r²SCAN gives Ce7Y2Pt2Pa2O24 (space group Immm) an E_f of -3.43 eV/atom.
r²SCAN predicts that a random mixed crystal of Y₅Si₀.₇₅Sn₂.₂₅ (space group P6₃/mcm, hexagonal) has an E_f of -0.83 eV/atom.
r²SCAN+U+rVV10 predicts that CsNiBr4 (space group C2/m) has an E_f of -0.91 eV/atom.
r²SCAN+rVV10 gives La₃Rb₃Se₈Zr (space group R3̄m, rhombohedral) an E_f of -1.96 eV/atom.
r²SCAN gives C₃Cr₂Ga₃Mn₄ (space group C2/c, monoclinic) an E_f of -0.16 eV/atom.
r²SCAN predicts that Cu2ZnSiTeS3 (space group Cm) has an E_f of -0.52 eV/atom.
r²SCAN predicts that Mg₆Rh₅ (space group Immm, orthorhombic) has an E_f of -0.41 eV/atom.
PET-OMat-S (machine-learned potential) gives Cd2HgZnTe4 (space group Pm) an E_f of -0.38 eV/atom.